HSE06 hybrid DFT gives Sn3Zn3TaZr2Mg3 [P-1] a unit cell volume of 228.7 Å³ and a number of atoms in the cell of 12.
rVV10 predicts that PbAs2S2Te2 [R-3m] has a unit cell volume (hexagonal axes, Z = 3) of 566.7 Å³.
DFT (PBEsol) gives Zr4Ti4CuAg3 [Cm] a unit cell volume of 435.0 Å³ and a number of formula units Z of 2.
DFT (PBE) gives rubidium metasilicate [Cmcm] a unit cell volume of 459.4 Å³ and a number of formula units Z of 4.